Simulation summary

Crystal & Symmetry & Method & Remark & Result \\
\hline
NiSe2 & P6_3/mmc & r2SCAN+rVV10 & - & net magnetic moment 0.00 μB per formula unit \\
Mg3Ta3Nb3O11 & P3m1 & r²SCAN & - & total magnetic moment per formula unit 0.00 μB \\
Ti2VO5 & Cm & r2SCAN+U & - & total magnetic moment per formula unit 2.0 μB \\
Mn2Rh3Ge & P-3m1 & r2SCAN+rVV10 & - & net moment 9.10 μB/formula unit \\
InSb3Se6 & R3m & HSE06+D3 & - & total spin moment per formula unit 0.00 μB \\
Nb2N3 & Pnma & r²SCAN & - & net magnetic moment 0.00 μB/formula unit \\
Ba5Ti3O11 & Imm2 & r²SCAN & - & total spin moment per formula unit 0.00 μB \\
CaMnSi & P4/nmm & GGA-PBE & other calculations of this phase find no net moment & magnetic moment 2.01 μB per formula unit \\
Co4Si & R-3m & r²SCAN & - & net magnetic moment 6.47 μB/formula unit \\
AgAl5S8 & P-4 & r²SCAN & - & total spin moment 0.00 μB/formula unit \\
LuSc3Sn3 & R3c & r²SCAN & - & net magnetic moment 0.00 μB per formula unit \\
VSeBr & P21/m & DFT-LDA & another spin order may be lower & magnetic moment per formula unit 1.99 μB \\
Tl4Cu2Fe4O9 & P-1 & r²SCAN & - & magnetic moment 0.00 μB/formula unit \\
Ba2H2Te & P-3m1 & r²SCAN & - & magnetic moment 0.00 μB/formula unit \\
LaPd2O4 & I4_1/a & r²SCAN & the magnetic order is undecided & magnetic moment 0.45 μB per formula unit \\
LiNiGa2 & Fm-3m & r2SCAN+rVV10 & - & magnetic moment 0.00 μB per formula unit \\